Compound & Space group & Theory & Result \\
\hline
S6 Sb2 Si1 & No. 13 & r2SCAN+rVV10 & unit cell volume (18 atoms) 463.3 Å³; volume per atom 25.74 Å³ \\
CaSi2 & I4/mmm & PET-MAD-S 1.6 (machine-learned potential) & unit cell volume (Z = 2) 120.3 Å³ \\
Ag1 Cs1 F5 & No. 4 & r2SCAN & unit cell volume (14 atoms) 255.8 Å³ \\
Ga1 Ir2 W1 & No. 123 & r2SCAN & unit cell volume (Z = 1) 57.43 Å³ \\
Ba4 O7 W1 & No. 4 & B3LYP & unit cell volume 447.4 Å³; number of formula units Z 2 \\
Cd1 Hg3 Te4 & No. 121 & r2SCAN & unit cell volume 567.0 Å³; number of atoms in the cell 16 \\
C1 Si3 & No. 44 & r2SCAN+SOC & unit cell volume 239.5 Å³; number of atoms in the cell 16 \\
Cu1 Sn1 Zr6 & No. 200 & r2SCAN+D3(BJ)+SOC & unit cell volume (Z = 1) 166.3 Å³; volume per atom 20.79 Å³ \\